Formula; Space group; Functional; Result
NbRuAs; F-43m; r²SCAN + SOC; "spin-splitting energy ΔE (VB) 0.00 meV; conduction band spin-splitting energy 0.00 meV"
CsTl₂ZnBr₅; #140; r²SCAN + SOC; "spin-splitting energy ΔE (VB) 0.00 meV; valence-band spin-splitting strength α_v 0.00 eV Å; conduction band spin-splitting energy 0.00 meV; SOC-induced spin-splitting parameter α (conduction band) 0.00 eV Å"
K₄Ce₃S₈; #166; r²SCAN + SOC; "spin-splitting energy ΔE (VB) 0.00 meV; valence-band spin-splitting strength α_v 0.00 eV Å; conduction band spin-splitting energy 0.00 meV; SOC-induced spin-splitting parameter α (conduction band) 0.00 eV Å"
Cs₃Bi₂Cl₉; #164; r²SCAN + SOC; "spin-splitting energy ΔE (VB) 0.00 meV; valence-band spin-splitting strength α_v 0.00 eV Å; conduction band spin-splitting energy 0.00 meV; SOC-induced spin-splitting parameter α (conduction band) 0.00 eV Å"
Cs₆AuH₂Br₃; #12; r²SCAN + SOC; "spin-splitting energy ΔE (VB) 0.00 meV; valence-band spin-splitting strength α_v 0.00 eV Å; conduction band spin-splitting energy 0.00 meV; SOC-induced spin-splitting parameter α (conduction band) 0.00 eV Å"
FrSbO(OH)₄; #2; r²SCAN + SOC; "spin-splitting energy ΔE (VB) 0.00 meV; valence-band spin-splitting strength α_v 0.00 eV Å; conduction band spin-splitting energy 0.00 meV; SOC-induced spin-splitting parameter α (conduction band) 0.00 eV Å"
C₁₀H₁₄FN₅O₅; #4; r²SCAN + SOC; "spin-splitting energy ΔE (VB) 0.00 meV; conduction band spin-splitting energy 0.00 meV"
CaSi₇N₁₀; #7; r²SCAN + SOC; "spin-splitting energy ΔE (VB) 0.00 meV; conduction band spin-splitting energy 0.00 meV"